First-principles data

According to r2SCAN meta-GGA, Sr3TiO5 [I4/mcm] has an energy spacing of the two uppermost valence bands of 0.00 eV. At the r2SCAN meta-GGA level, Sc$_2$SrRa$_2$O$_6$ [I4/mmm] shows an energy spacing of the two uppermost valence bands of 0.12 eV. According to r2SCAN+rVV10, C$_6$H$_{14}$N$_4$O$_4$S [C2/c] has an energy spacing of the two uppermost valence bands of 0.00 eV. According to r2SCAN+rVV10, Ag$_3$K$_2$FrAs$_2$ [R$\bar{3}$m] has an energy spacing of the two uppermost valence bands of 0.00 eV. At the r2SCAN+rVV10 level, Hf$_2$TeSe$_3$ [P$\bar{3}$m1] shows an energy spacing of the two uppermost valence bands of 0.00 eV. According to r2SCAN meta-GGA, In$_{10}$CuAgS$_{16}$ [P$\bar{4}$m2] has an energy spacing of the two uppermost valence bands of 0.01 eV. According to r2SCAN meta-GGA, RbAg3SeS [C2/m] has an energy spacing of the two uppermost valence bands of 0.05 eV. At the r2SCAN+rVV10 level, Cs$_3$SbSe$_3$ [P2$_1$3] shows an energy spacing of the two uppermost valence bands of 0.00 eV. At the r2SCAN+rVV10 level, Cs$_2$AsS$_5$ [P$\bar{1}$] shows an energy spacing of the two uppermost valence bands of 0.23 eV. At the r2SCAN meta-GGA level, RbTa$_3$O$_{12}$Se$_2$ [P$\bar{3}$m1] shows an energy spacing of the two uppermost valence bands of 0.04 eV. According to r2SCAN+rVV10, PmPrTl$_2$Se$_4$ [P2/m] has an energy spacing of the two uppermost valence bands of 0.77 eV. According to r2SCAN meta-GGA, TlLiCs$_2$F$_6$ [Fm$\bar{3}$m] has an energy spacing of the two uppermost valence bands of 0.00 eV. According to r2SCAN+rVV10, NaRbBr$_2$ [R$\bar{3}$m] has an energy spacing of the two uppermost valence bands of 0.00 eV. At the r2SCAN meta-GGA level, La3BiO4Cl4 [Amm2] shows an energy spacing of the two uppermost valence bands of 0.30 eV. At the r2SCAN+rVV10 level, GaNaSeS [I2$_1$2$_1$2$_1$] shows an energy spacing of the two uppermost valence bands of 0.47 eV. According to r2SCAN+rVV10, C8H11NO7 [P-1] has an energy spacing of the two uppermost valence bands of 0.56 eV. At the r2SCAN+rVV10 level, HgPbI$_2$ [R3m] shows an energy spacing of the two uppermost valence bands of 1.24 eV. According to r2SCAN meta-GGA, strontium pyroborate [P$\bar{1}$] has an energy spacing of the two uppermost valence bands of 0.05 eV. At the r2SCAN+rVV10 level, Tl2Pb2Se3 [C2/m] shows an energy spacing of the two uppermost valence bands of 0.78 eV. According to r2SCAN+rVV10, C2H8N2 [P21/c] has an energy spacing of the two uppermost valence bands of 0.34 eV. According to r2SCAN+rVV10, YRb$_2$CsBr$_6$ [P2$_1$/c] has an energy spacing of the two uppermost valence bands of 0.00 eV. According to r2SCAN meta-GGA, TaFrN$_2$ [I$\bar{4}$2d] has an energy spacing of the two uppermost valence bands of 0.00 eV. At the r2SCAN meta-GGA level, TaCaSbO$_6$ [P$\bar{3}$1c] shows an energy spacing of the two uppermost valence bands of 0.00 eV. According to r2SCAN+rVV10, Cs3DyEr2Se6 [C2/m] has an energy spacing of the two uppermost valence bands of 0.00 eV.